Simulation summary

With r2SCAN, we obtain for ScFe3Al2 (space group C2/m, no. 12) a conventional cell volume (Z = 2) of 169.0 Å³.
With PET-OMat-S (machine-learned potential), we obtain for In3GaAsSb3 (space group Pmm2, no. 25) a volume of the conventional unit cell of 264.9 Å³ and a number of formula units Z of 1.
Calculations on ZnSnWO6 (space group P-31c, no. 163) with r2SCAN yield a unit cell volume of 202.3 Å³ and a number of atoms in the cell of 18.
Calculations on Ag3InP2O8 (space group C2/m, no. 12) with PBEsol yield a volume of the unit cell (Z = 2) of 354.6 Å³.
With r2SCAN, we obtain for MnU2O2Se3 (space group I4/mmm) a unit-cell volume (Z = 2) of 308.3 Å³ and a volume per atom of 19.27 Å³.
Calculations on V2B (space group I4/mcm, no. 140) with r2SCAN yield a conventional cell volume of 124.8 Å³ and a number of atoms in the cell of 12.
With r2SCAN+U, we obtain for MnCr5O16 (space group P21/c, no. 14) a volume of the conventional unit cell (44 atoms) of 600.6 Å³ and a volume per atom of 13.65 Å³.
Calculations on YGaO3 (space group C2/m, no. 12) with PBEsol yield a conventional cell volume (20 atoms) of 247.9 Å³ and a volume per atom of 12.40 Å³.